Computed values

- Y5Bi3S (P63/mcm): r2SCAN+rVV10 bulk modulus K 72 GPa
- CeAu2Al2 (P4/nmm): r²SCAN bulk modulus K 101 GPa